monoclinic Zr₂TiS₂Se₄ in C2/m, No. 12 was studied in r2SCAN+D3(BJ), where its mean separation ⟨d⟩ between zirconium and its 6 closest neighbors equals 2.616 Å.